Simulation summary

At the r²SCAN level, AgZn$_{3}$Al$_{4}$ [C2/m, #12] shows an Ag 4d PDOS at E$_{F}$ (states/eV/Ag atom) of 0.054, a Zn 3d PDOS at E$_{F}$ (states/eV/Zn atom) of 0.012 and an Al 3p PDOS at E$_{F}$ (states/eV/Al atom) of 0.28.

At the vdW-DF3-opt2 level, CsNaCd$_{2}$ [R3m, #160] shows a mass density of 4.02 g/cc, an energy above the convex hull of competing phases of 22 meV/atom and a D(E$_{F}$) of 0.51 per eV per atom.